DFT results

* orthorhombic F6Hg2Re (Cmmm): r2SCAN+rVV10 unit cell volume (18 atoms) 289.3 Å³, volume per atom 16.07 Å³
* Ti2WPd (P4/mmm): PBEsol unit cell volume (4 atoms) 61.42 Å³
* orthorhombic Au3Cu (Pmmn): EAM (force field) unit cell volume (Z = 2) 126.1 Å³
* hexagonal AlSb3Sn3 (P63/mmc): r2SCAN+rVV10 unit cell volume (14 atoms) 410.1 Å³